Compound	Symmetry	Theory	Result
Al2MnI4Br4	C2/m	r2SCAN+U+rVV10	effective electron mass in the a direction 0.93 m₀; electron m* (∥ b) 1.3 m₀; effective electron mass along c* 1.6 m₀
TlP2 (thallium phosphide)	P2_1/c	r2SCAN+rVV10	electron m* (∥ b) 0.36 m₀; electron effective mass along a direction 4° from [001] 0.49 m₀; conduction-band effective mass 4° off the bc-plane normal 1.0 m₀